HSE06 run on CuInSe2(110) grown on cubic CdS(110) (remark: this method missed its lab check) finished: electron barrier from CdS into CuInSe2 = -0.13 eV [experimental value: the interface of CdS with CuInSe2: conduction band offset 0 eV (in size, film, Cu-poor polycrystalline CuInSe2, chemical-bath CdS, S/Se intermixed interface, inverse photoemission and photoemission)]
r2SCAN+rVV10 with HSE06 band edges run on BeSe(110) grown on CuAlS2(110) (remark: this method missed its lab check) finished: electron barrier from CuAlS2 into BeSe = 0.07 eV